Computed values

Crystal	Space group	System	Theory	Result	lab value
PtRu2Sc3	Cmmm	-	r2SCAN	density 8.859 g/cm³; mean distance to the nearest neighbour 2.755 Å; lattice constant a 4.536 Å; lattice constant b 13.52 Å; lattice constant c 3.254 Å; mean distance from the Pt site to its 8 nearest neighbours 2.810 Å	-
Sn3Co2Se3	R-3	-	r2SCAN	density 7.11 g/cm³; energy above competing phases -4 meV/atom; cohesive energy 3.70 eV/atom	-
RhSb	Pnma	no spin	r2SCAN+rVV10	density 10.13 g/cm³; cohesive energy 4.84 eV/atom; states at Fermi level 0.36 per eV per atom	RhSb (Pnma): density 10.27 g/cm³ (X-ray)
Ir4Pt3PdNi8O32	P2	-	r2SCAN	density 8.65 g/cm³; energy above competing phases 60 meV/atom; cohesive energy 4.50 eV/atom; states at Fermi level 0.29 per eV per atom	-